First-principles data

1. La5LuGe2 [Amm2]: r2SCAN net magnetic moment 0.00 μB/formula unit
2. GaKSbH [P3m1]: HSE06 net moment per formula unit 0.00 μB
3. Zr2PI2 [P-3m1]: r2SCAN+rVV10 total spin moment 0.00 μB per formula unit
4. VTiLa2O6 [P21/c]: r2SCAN+U net moment per formula unit 0.00 μB
5. Pb5O2F6 [Cm]: PBE magnetic moment 0.00 μB per formula unit
6. RbBa4Sb3O [I4/mcm]: r2SCAN+rVV10 total magnetic moment 0.00 μB per formula unit
7. CdAsP [Pna21]: HSE06 net moment 0.00 μB/formula unit
8. LiAgO2 [Pmna]: HSE06 total magnetization per formula unit 0.00 μB
9. YBC [Cmcm]: HSE06 magnetic moment per formula unit 0.00 μB
10. MoSrF6 [P312]: N12-SX magnetic moment per formula unit 2.0 μB
11. Np2ScNaO8 [Cmmm]: r2SCAN+U total spin moment 0.00 μB per formula unit
12. Pd3MnO4 [P-43n]: r2SCAN+U total spin moment 0.00 μB/formula unit
13. Sn2MgLa [P4/mmm]: r2SCAN total spin moment 0.00 μB per formula unit
14. Co2YGeN [Cmcm]: r2SCAN magnetic moment per formula unit 0.00 μB
15. Re2GaCsO6 [P4/mmm]: PBEsol (remark: doubtful: the run may have ended in a false, metastable or unconverged electronic or spin state) net moment 0.14 μB/formula unit
16. BiO (bismuth monoxide) [R-3m]: r2SCAN+rVV10 total spin moment per formula unit 0.00 μB